Q: What does r2SCAN+rVV10 shifted to the HSE06 gap give for RbCaCdCl5 in C2/c?
A: The refractive index n (λ → ∞) is 1.64, the high-frequency dielectric constant ε_∞ is 2.70, the refractive index n (λ = 589 nm) is 1.67, the Δn(λ → ∞) is 0.029, the birefringence value (Δn) at λ = 589 nm is 0.032 and the Abbe number V_d is 41.

Q: What does GGA-PBE give for TlSe-type InTlSe2?
A: The calculated bandgap energy is 0.74 eV.
As measured, it has a band gap of 1.1 eV.

Task: estimate the r²SCAN result for Pd21Mn11 in P4/mmm (at 300 K) (remark: metallic, and in good metals electrons carry most of the heat; the lattice part leaves out scattering by electrons, so may be too high).
Answer: lattice thermal conductivity κ_L of an individual 100 nm crystallite along the a axis 3.1 W/m-K, b-axis κ_ph within one 100 nm crystallite 3.1 W/m-K and lattice thermal conductivity along the c axis within a single 100 nm grain 3.6 W/m-K

Task: estimate the r2SCAN+rVV10 with HSE06 band edges result for silver-site manganese (Mn_Ag) in AgBaSb in P6_3/mmc (in the growth that favours it most).
Answer: ΔE_f(q = -1) with the Fermi energy at the VBM 1.23 eV and ΔE_f(q = -2) with the Fermi energy at the VBM 2.10 eV

Q: What does r²SCAN give for IrFe3Hf2 in P6_3/mmc?
A: The g(E_F) is 0.53 per eV per atom.

Task: estimate the r²SCAN result for Rh5PdSe8 in F-43m.
Answer: volume per atom 19.8 Å3/atom

Q: What does PBEsol+DMFT give for Co2LaSi2 in I4/mmm (on the lattice of LaOs2Si2)?
A: The max. long-lived d moment (PM state) is 0.421 μ_B, the highest instantaneous on-site magnetic moment of the d electrons is 1.438 μ_B and the ratio of the quasiparticle effective mass to the band mass is 1.663.

Q: What does r²SCAN give for Tl2Se2O7 in P1?
A: The shear modulus μ is 8 GPa and the Young modulus is 20 GPa.